{"compound": "W₂MoVSe₈", "space_group": "#25", "system": "neutral W monovacancy (site 2 of 2), 24-atom simulation cell", "method": "rev-vdW-DF2", "N(E) within ~0.4 eV of EF [states/eV per atom]": 0.649}
{"compound": "Y₆Ru₄ZnCd", "space_group": "#123", "system": "at p = 3 GPa", "method": "DFT (r2SCAN)", "N(E) within ~0.4 eV of EF [states/eV per atom]": 0.586}
{"compound": "Mg₃Y₃Rh₂Zn", "space_group": "#157", "system": "Lu substitutional on Y, 1-in-9 replacement", "method": "DFT (r2SCAN)", "N(E) within ~0.4 eV of EF [states/eV per atom]": 0.609}
{"compound": "TaVSi₆C₈", "space_group": "#6", "system": "uniaxial ε_[100] = +3%, ε⊥ = 0", "method": "DFT-PBEsol", "N(E) within ~0.4 eV of EF [states/eV per atom]": 0.243, "spin polarization near the Fermi level [%]": 2.41, "largest local magnetic moment (spin contribution) [Bohr magnetons]": 0.458, "ΔE vs. the undeformed cell [meV atom⁻¹]": 12.02, "uniaxial normal stress (compression negative) [GPa]": 12.36}
{"compound": "CaNiRuGe₂", "space_group": "#119", "system": "neutral Ni antisite on the Ge site, 25-atom simulation cell", "method": "hybrid DFT (HSE06)", "N(E) within ~0.4 eV of EF [states/eV per atom]": 0.375}
{"compound": "Ni₃PdAg", "space_group": "#15", "method": "BLYP", "N(E) within ~0.4 eV of EF [states/eV per atom]": 1.420, "spin polarization near the Fermi level [%]": -56.69, "largest local magnetic moment (spin contribution) [Bohr magnetons]": 0.644}
{"compound": "In₅N₂PSbAs", "space_group": "#8", "method": "N12", "N(E) within ~0.4 eV of EF [states/eV per atom]": 0.140}
{"compound": "MgLaYAl", "space_group": "#216", "method": "vdW-DF2", "N(E) within ~0.4 eV of EF [states/eV per atom]": 0.790}
{"compound": "Sr₂Cu₄GeAs₃", "space_group": "#115", "system": "neutral As self-interstitial, 30-atom simulation cell", "method": "HISS", "N(E) within ~0.4 eV of EF [states/eV per atom]": 0.246}
{"compound": "Sc₄CoPd₂Zn", "space_group": "#166", "method": "HSE12s", "N(E) within ~0.4 eV of EF [states/eV per atom]": 0.461}
{"compound": "NbRu3", "space_group": "P63/mmc", "method": "hybrid DFT (HSE06)", "N(E) within ~0.4 eV of EF [states/eV per atom]": 0.892}
{"compound": "Sc2Cu9Ga", "space_group": "P4/mmm", "system": "on the lattice of Sc2Co9Ga", "method": "DFT (LDA)", "N(E) within ~0.4 eV of EF [states/eV per atom]": 0.557}
{"compound": "ZrNb₃N₄", "space_group": "#187", "system": "neutral Nb monovacancy (site 1 of 2), 32-atom simulation cell", "method": "TASK", "N(E) within ~0.4 eV of EF [states/eV per atom]": 0.273}
{"compound": "HfNb₃WC₅", "space_group": "#160", "system": "neutral Hf antisite on the Nb site (site 1 of 3), 40-atom simulation cell", "method": "DFT-PBEsol", "N(E) within ~0.4 eV of EF [states/eV per atom]": 0.321}
{"compound": "Ti₃Cu₄Al", "space_group": "#25", "system": "Fe substitutional on Cu (site 3 of 3), 1-in-16 replacement", "method": "DFT-PBEsol", "N(E) within ~0.4 eV of EF [states/eV per atom]": 0.750, "total spin magnetic moment of the cell [Bohr magnetons]": 0.000, "largest local magnetic moment (spin contribution) [Bohr magnetons]": 0.000}
{"compound": "Fe8Ga2AlZn", "space_group": "P-1", "method": "optB88-vdW", "N(E) within ~0.4 eV of EF [states/eV per atom]": 0.554, "spin polarization near the Fermi level [%]": -11.06, "largest local magnetic moment (spin contribution) [Bohr magnetons]": 2.267}
{"compound": "ZrWMo₂S₈", "space_group": "#156", "system": "neutral S monovacancy (site 4 of 8), 36-atom simulation cell", "method": "rVV10", "N(E) within ~0.4 eV of EF [states/eV per atom]": 0.254}
{"compound": "InB₇P₆As₂", "space_group": "#156", "method": "SCAN", "N(E) within ~0.4 eV of EF [states/eV per atom]": 0.104}
{"compound": "MnCoP₆", "space_group": "#12", "method": "r2SCAN+rVV10", "N(E) within ~0.4 eV of EF [states/eV per atom]": 0.273, "spin polarization near the Fermi level [%]": -90.38, "largest local magnetic moment (spin contribution) [Bohr magnetons]": 2.152}
{"compound": "Zr₃TaSi₂", "space_group": "#42", "system": "neutral Si monovacancy, 36-atom simulation cell", "method": "hybrid DFT (HSE06)", "N(E) within ~0.4 eV of EF [states/eV per atom]": 0.395}
{"compound": "Ca₃PdIn₃Ge₂", "space_group": "#157", "system": "As substitutional on Ge, 1-in-6 replacement", "method": "HSEsol", "remark": "doubtful: the k-mesh, or the interpolation on it, may be too coarse", "N(E) within ~0.4 eV of EF [states/eV per atom]": 0.203}
{"compound": "La₃Bi₂Te", "space_group": "#164", "system": "neutral Bi antisite on the Te site, 24-atom simulation cell", "method": "hybrid DFT (HSE06)", "N(E) within ~0.4 eV of EF [states/eV per atom]": 0.273}
{"compound": "Sc₄Ga₂CN", "space_group": "#164", "system": "neutral N antisite on the Sc site (next to 3 C), 32-atom simulation cell", "method": "DFT (r2SCAN)", "N(E) within ~0.4 eV of EF [states/eV per atom]": 0.467}
{"compound": "A15 Nb3Al", "space_group": "Pm-3n", "system": "Lu substituting for Nb, 8.33% Lu", "method": "DFT-PBEsol", "N(E) within ~0.4 eV of EF [states/eV per atom]": 1.174}
{"compound": "Nb₆AlSb", "space_group": "#200", "system": "1/1 superlattice", "method": "hybrid DFT (HSE06)", "N(E) within ~0.4 eV of EF [states/eV per atom]": 0.821}
{"compound": "Ca3Au9Sn2", "space_group": "C2/m", "method": "HISS", "N(E) within ~0.4 eV of EF [states/eV per atom]": 0.308}
{"compound": "MgCd₃O₄", "space_group": "#47", "method": "DFT-PBEsol", "N(E) within ~0.4 eV of EF [states/eV per atom]": 0.133, "Hill shear modulus [GPa]": 58.16, "isotropic Young's modulus in the Voigt–Reuss–Hill (VRH) scheme [GPa]": 154.2, "Hill-averaged Poisson ratio": 0.326, "polycrystalline longitudinal elastic wave velocity vl [km/s]": 5.591, "shear sound speed (polycrystalline) [km/s]": 2.840}
{"compound": "Sc₂AsSb", "space_group": "#166", "method": "r2SCAN+rVV10", "N(E) within ~0.4 eV of EF [states/eV per atom]": 0.171}
{"compound": "In₃Te₄", "space_group": "#166", "system": "Al substitutional on In (site 1 of 2), 1-in-12 replacement", "method": "optPBE-vdW", "remark": "doubtful", "N(E) within ~0.4 eV of EF [states/eV per atom]": 0.299}
{"compound": "Mg₃Hf₅ZrN₃", "space_group": "#8", "method": "OFR2", "N(E) within ~0.4 eV of EF [states/eV per atom]": 0.533}
{"compound": "ZrFe₆P₄", "space_group": "#187", "system": "neutral Fe monovacancy (12-fold site), 33-atom simulation cell", "method": "DFT (LDA)", "N(E) within ~0.4 eV of EF [states/eV per atom]": 0.834}
{"compound": "FeGa₄", "space_group": "#123", "method": "DFT (LDA)", "N(E) within ~0.4 eV of EF [states/eV per atom]": 0.664, "spin polarization near the Fermi level [%]": -24.08, "largest local magnetic moment (spin contribution) [Bohr magnetons]": 1.149}